## MgMn2Pd9 in P4/mmm
r2SCAN results
unit-cell volume: 179.5 Å³
number of formula units Z: 1

## BaSnGe3O9 in P-6c2
r2SCANh results
unit cell volume: 425.0 Å³
number of atoms in the cell: 28
volume per atom: 15.18 Å³

## orthorhombic Zn$_2$AgMn$_3$ in Cmmm
PBEsol results
conventional cell volume (12 atoms): 165.1 Å³
volume per atom: 13.76 Å³

## perovskite FeTiO3 in Pnma
r2SCAN+U results
unit cell volume: 202.8 Å³
number of formula units Z: 4

## tetragonal Fe$_2$HfB$_2$ in I4/mmm
r2SCAN results
unit cell volume: 104.6 Å³
number of atoms in the cell: 10
volume per atom: 10.46 Å³

## cubic HfPbF$_6$ in Fm$\bar{3}$m
r2SCAN results
unit cell volume: 709.4 Å³
number of atoms in the cell: 32

## rhombohedral ScMn$_4$N$_5$ in R$\bar{3}$m
r2SCAN results
cell volume V (hexagonal axes): 288.9 Å³
number of formula units Z: 3

## tetragonal Au$_3$Li$_2$La in P4/mmm
PBEsol+U results
cell volume V (Z = 1): 109.4 Å³

## monoclinic Cd$_3$Zn$_2$Mg$_3$S$_8$ in Pm
PET-OMat-S (machine-learned potential) results
unit-cell volume (16 atoms): 375.2 Å³

## monoclinic MoCr$_2$F$_8$ in C2/m
r2SCAN+U results
unit-cell volume: 278.3 Å³
number of atoms in the cell: 22

## B11 AgZr
PBEsol results
unit-cell volume: 77.50 Å³
number of formula units Z: 2

## monoclinic Cr$_3$Rb$_2$CsSe$_6$ in Cm
PBEsol results
unit cell volume: 583.8 Å³
number of atoms in the cell: 24

## monoclinic Ca$_2$Si$_2$AsP$_3$ in C2
r2SCAN results
unit cell volume (16 atoms): 356.3 Å³
volume per atom: 22.27 Å³

## cubic Tl$_2$Pt in Fm$\bar{3}$m
r2SCAN results
volume of the conventional unit cell: 295.0 Å³
number of formula units Z: 4

## tetragonal BiSn$_3$Al$_2$Au$_4$Sb$_2$ in I$\bar{4}$2m
PBEsol results
unit cell volume: 575.1 Å³
number of atoms in the cell: 24

## tetragonal Ni$_{15}$HfSi$_4$ in P4/mmm
r2SCAN results
unit cell volume (20 atoms): 216.8 Å³

## rhombohedral Ni$_2$CaSi in R$\bar{3}$m
PBEsol results
volume of the conventional unit cell (hexagonal axes, Z = 3): 198.5 Å³
volume per atom: 16.54 Å³

## MgTaIr2 in Fm-3m
PBEsol results
conventional cell volume (16 atoms): 245.3 Å³
volume per atom: 15.33 Å³

## Pb2TiO4 in I4/mmm
WC results
cell volume V: 195.5 Å³
number of formula units Z: 2

## tetragonal NbTaSr$_2$N$_2$O$_4$ in I4
LDA results
cell volume: 253.2 Å³
number of formula units Z: 2
volume per atom: 12.66 Å³

## tetragonal Co$_5$Fe$_4$ in I4/mmm
r2SCAN results
unit cell volume: 203.0 Å³
number of formula units Z: 2

## cubic Al$_2$ZnRh in Fm$\bar{3}$m
r2SCAN results
unit-cell volume (16 atoms): 220.3 Å³
volume per atom: 13.77 Å³

## triclinic Mg$_4$Fe$_8$PO$_{32}$S$_7$F$_8$ in P1
r2SCAN+U results
cell volume V: 724.2 Å³
number of formula units Z: 1

## cubic BiAgCs$_2$Br$_6$
PBEsol results
cell volume: 1400 Å³
number of atoms in the cell: 40
volume per atom: 35.01 Å³

## rhombohedral MnMgN$_2$ in R$\bar{3}$m
r2SCAN results
cell volume (hexagonal axes, 12 atoms): 108.5 Å³
volume per atom: 9.040 Å³

## sodium hexafluoroscandate in Ia-3
HSE06 results
unit cell volume: 1130 Å³
number of atoms in the cell: 80

## tetragonal CaK$_2$SiO$_4$ in I$\bar{4}$
LDA results
unit-cell volume (Z = 2): 249.0 Å³

## Hf3Ga5 in Pmmm
r2SCAN+SOC results
cell volume (8 atoms): 140.0 Å³

## α-SnO in P4/nmm
LDA results
volume of the conventional unit cell (4 atoms): 66.67 Å³

## monoclinic Mn$_5$S$_4$Se in Cm
MACE-MPA-0 (machine-learned potential) results
unit-cell volume (20 atoms): 470.6 Å³

## orthorhombic SnPbS$_2$ in Pmc2$_1$
optB86b-vdW results
unit cell volume: 201.7 Å³
number of atoms in the cell: 8
volume per atom: 25.21 Å³

## hexagonal Cd$_2$Ca in P6/mmm
optB88-vdW results
unit cell volume: 79.29 Å³
number of atoms in the cell: 3
volume per atom: 26.43 Å³